Calculated properties

crystal & space group & functional & remark & formation enthalpy [eV per atom] \\
\hline
Ra2LaFeO6 & Fm-3m & DFT-r2SCAN & not the ground state & -2.60 \\
BaFeF$_{4}$ & Cmc2$_{1}$, no. 36 & r²SCAN+D3 & - & -3.30 \\
Ba$_{16}$Rh$_{3}$Au$_{5}$ & Cm, no. 8 & DFT-r2SCAN & - & -0.45 \\
C$_{5}$H$_{6}$N$_{2}$OSe & P2$_{1}$/c, no. 14 & r²SCAN+rVV10 & - & -0.22 \\